Calculated properties

| Formula | Symmetry | Functional | Magnetic moment per formula unit [μB] |
|---|---|---|---|
| LiMg7Hg23BS32 | Cm, #8 | HSEsol | 0.00 |
| NaY2NbO6 (sodium yttrium niobium oxide) | R3, #146 | r2SCANh | 0.00 |